Crystal & Space group & Theory & Result \\
\hline
Zn$_5$CuLi$_3$ & P-3m1 & r2SCAN meta-GGA & width of the spectral range with hyperbolic behavior 0.00 eV; chroma 4; lightness in CIE L*a*b* colour space 89; a* 1; CIELAB b* 4; smallest principal plasma frequency ħω_p 6.01 eV \\
CsNb2O4 & Pmm2 & r2SCAN meta-GGA & volume 16.1 Å^3/atom \\